## K2LaInBr6 [P2_1/c]
r²SCAN+rVV10 results
mean Bader charge (K): 0.86 e
mean Bader charge (La): 2.00 e
mean Bader charge (In): 0.74 e
mean Bader charge (Br): -0.74 e